Calculated properties

[HSE06 + spin-orbit coupling] InBiTe₂ (R3m), electrons: thermopower S with 1e+18 carriers/cm³ at 300 K = 11 μV K⁻¹, thermopower S with 1e+19 carriers/cm³ at 300 K = -8 μV K⁻¹, thermopower S with 1e+20 carriers/cm³ at 300 K = -80 μV K⁻¹, thermopower S with 1e+21 carriers/cm³ at 300 K = -41 μV K⁻¹